DFT results

Y₃Mg₃PdPtCu (space group P6̄)
functional: r²SCAN
Y 4d projected DOS at the Fermi level (states/eV per Y atom): 1.25
Pd 4d projected DOS at the Fermi level (states/eV per Pd atom): 0.14
Pt 5d projected DOS at the Fermi level (states/eV per Pt atom): 0.15
Cu 3d projected DOS at the Fermi level (states/eV per Cu atom): 0.088

Ca₂YAg₉ intermetallic (space group R3̄m)
functional: r²SCAN
Ca 3d projected DOS at the Fermi level (states/eV per Ca atom): 0.53
Y 4d projected DOS at the Fermi level (states/eV per Y atom): 1.31
Ag 4d projected DOS at the Fermi level (states/eV per Ag atom): 0.051

Sc₆Ru₅In intermetallic (space group Immm)
functional: r²SCAN
Sc 3d projected DOS at the Fermi level (states/eV per Sc atom): 0.29
Ru 4d projected DOS at the Fermi level (states/eV per Ru atom): 0.25
In 5s projected DOS at the Fermi level (states/eV per In atom): 0.031
In 5p projected DOS at the Fermi level (states/eV per In atom): 0.37

Ni₃AuBi₈ intermetallic (space group R3̄)
functional: r²SCAN
Ni 3d projected DOS at the Fermi level (states/eV per Ni atom): 0.41
Au 5d projected DOS at the Fermi level (states/eV per Au atom): 0.087
Bi 6s projected DOS at the Fermi level (states/eV per Bi atom): 0.035
Bi 6p projected DOS at the Fermi level (states/eV per Bi atom): 0.40

InSnSe (indium tin selenide) (space group I4/mmm)
functional: r2SCAN+rVV10
In 5s projected DOS at the Fermi level (states/eV per In atom): 0.23
In 5p projected DOS at the Fermi level (states/eV per In atom): 0.088
Sn 5s projected DOS at the Fermi level (states/eV per Sn atom): 0.051
Sn 5p projected DOS at the Fermi level (states/eV per Sn atom): 0.32
Se 4p projected DOS at the Fermi level (states/eV per Se atom): 0.18

Heusler Cu₂ZrAl
functional: r²SCAN
Cu 3d projected DOS at the Fermi level (states/eV per Cu atom): 0.080
Zr 4d projected DOS at the Fermi level (states/eV per Zr atom): 0.65
Al 3p projected DOS at the Fermi level (states/eV per Al atom): 0.20

Mg₄Rh₃ intermetallic (space group I4/mmm)
functional: r²SCAN
Rh 4d projected DOS at the Fermi level (states/eV per Rh atom): 0.55

Ti₃PdC (titanium palladium carbide) (space group Imma)
functional: r²SCAN
Ti 3d projected DOS at the Fermi level (states/eV per Ti atom): 0.57
Pd 4d projected DOS at the Fermi level (states/eV per Pd atom): 0.13
C 2p projected DOS at the Fermi level (states/eV per C atom): 0.045

ordered ZrSiTe₀.₅S₀.₅ (space group P4mm)
functional: r²SCAN
Zr 4d projected DOS at the Fermi level (states/eV per Zr atom): 0.20
Si 3p projected DOS at the Fermi level (states/eV per Si atom): 0.084
Te 5s projected DOS at the Fermi level (states/eV per Te atom): 0.002
Te 5p projected DOS at the Fermi level (states/eV per Te atom): 0.041
S 3p projected DOS at the Fermi level (states/eV per S atom): 0.042

Ti₄Ir₅Cu intermetallic (space group P4/mmm)
functional: r²SCAN
Ti 3d projected DOS at the Fermi level (states/eV per Ti atom): 0.75
Ir 5d projected DOS at the Fermi level (states/eV per Ir atom): 0.61
Cu 3d projected DOS at the Fermi level (states/eV per Cu atom): 0.059

ZrTi₄Ga₂ intermetallic (space group Cmmm)
functional: r²SCAN
Zr 4d projected DOS at the Fermi level (states/eV per Zr atom): 0.72
Ti 3d projected DOS at the Fermi level (states/eV per Ti atom): 0.75
Ga 4s projected DOS at the Fermi level (states/eV per Ga atom): 0.008
Ga 4p projected DOS at the Fermi level (states/eV per Ga atom): 0.16

Ni₅Cu₇ intermetallic (space group C2/m)
functional: r²SCAN
Ni 3d projected DOS at the Fermi level (states/eV per Ni atom): 1.21
Cu 3d projected DOS at the Fermi level (states/eV per Cu atom): 0.15

Mg₃IrAl₃Si₂ (magnesium iridium aluminum silicide) (space group P6̄2m)
functional: r²SCAN
Ir 5d projected DOS at the Fermi level (states/eV per Ir atom): 0.26
Al 3p projected DOS at the Fermi level (states/eV per Al atom): 0.40
Si 3p projected DOS at the Fermi level (states/eV per Si atom): 0.73

Hf3Co2Ru (space group P4/mmm)
functional: r²SCAN
Hf 5d projected DOS at the Fermi level (states/eV per Hf atom): 0.40
Co 3d projected DOS at the Fermi level (states/eV per Co atom): 0.14
Ru 4d projected DOS at the Fermi level (states/eV per Ru atom): 0.20

Hf₈RhCu₃ intermetallic (space group P4/mmm)
functional: r²SCAN
Hf 5d projected DOS at the Fermi level (states/eV per Hf atom): 0.41
Rh 4d projected DOS at the Fermi level (states/eV per Rh atom): 0.56
Cu 3d projected DOS at the Fermi level (states/eV per Cu atom): 0.064

GdMg₃ intermetallic (space group Fm3̄m)
functional: r²SCAN
Gd 5d projected DOS at the Fermi level (states/eV per Gd atom): 0.83
Gd 4f projected DOS at the Fermi level (states/eV per Gd atom): 0.034

NiPdCuZn intermetallic (space group F4̄3m)
functional: r²SCAN
Ni 3d projected DOS at the Fermi level (states/eV per Ni atom): 0.26
Pd 4d projected DOS at the Fermi level (states/eV per Pd atom): 0.086
Cu 3d projected DOS at the Fermi level (states/eV per Cu atom): 0.10
Zn 3d projected DOS at the Fermi level (states/eV per Zn atom): 0.008

La₈CoNiRu₂ intermetallic (space group P2/m)
functional: r²SCAN
La 5d projected DOS at the Fermi level (states/eV per La atom): 0.73
La 4f projected DOS at the Fermi level (states/eV per La atom): 0.066
Co 3d projected DOS at the Fermi level (states/eV per Co atom): 0.30
Ni 3d projected DOS at the Fermi level (states/eV per Ni atom): 0.18
Ru 4d projected DOS at the Fermi level (states/eV per Ru atom): 0.15

Pd₄Ag₃Sb (palladium silver antimonide) (space group I4/mmm)
functional: r²SCAN
Pd 4d projected DOS at the Fermi level (states/eV per Pd atom): 0.26
Ag 4d projected DOS at the Fermi level (states/eV per Ag atom): 0.055
Sb 5s projected DOS at the Fermi level (states/eV per Sb atom): 0.083
Sb 5p projected DOS at the Fermi level (states/eV per Sb atom): 0.54

Y₂Co₅Ni₁₂ intermetallic (space group R3̄m)
functional: r²SCAN
Y 4d projected DOS at the Fermi level (states/eV per Y atom): 0.31
Co 3d projected DOS at the Fermi level (states/eV per Co atom): 0.82
Ni 3d projected DOS at the Fermi level (states/eV per Ni atom): 0.81

Sr₂Pt₄AuSb₃ (strontium platinum gold antimonide) (space group P4̄m2)
functional: r²SCAN
Sr 4d projected DOS at the Fermi level (states/eV per Sr atom): 0.30
Pt 5d projected DOS at the Fermi level (states/eV per Pt atom): 0.31
Au 5d projected DOS at the Fermi level (states/eV per Au atom): 0.095
Sb 5s projected DOS at the Fermi level (states/eV per Sb atom): 0.041
Sb 5p projected DOS at the Fermi level (states/eV per Sb atom): 0.40

Y2PtGe (space group P21/m)
functional: r²SCAN
Y 4d projected DOS at the Fermi level (states/eV per Y atom): 0.17
Pt 5d projected DOS at the Fermi level (states/eV per Pt atom): 0.067
Ge 4s projected DOS at the Fermi level (states/eV per Ge atom): 0.006
Ge 4p projected DOS at the Fermi level (states/eV per Ge atom): 0.22

La₄YAs₅ (lanthanum yttrium arsenide) (space group I4/m)
functional: r2SCAN+rVV10
La 5d projected DOS at the Fermi level (states/eV per La atom): 0.024
La 4f projected DOS at the Fermi level (states/eV per La atom): 0.009
Y 4d projected DOS at the Fermi level (states/eV per Y atom): 0.018
As 4s projected DOS at the Fermi level (states/eV per As atom): 0.00
As 4p projected DOS at the Fermi level (states/eV per As atom): 0.035

TlCd₃O₄ (thallium cadmium oxide) (space group Pmn2₁)
functional: r²SCAN
Tl 6s projected DOS at the Fermi level (states/eV per Tl atom): 0.62
Tl 6p projected DOS at the Fermi level (states/eV per Tl atom): 0.043
Cd 4d projected DOS at the Fermi level (states/eV per Cd atom): 0.004
O 2p projected DOS at the Fermi level (states/eV per O atom): 0.21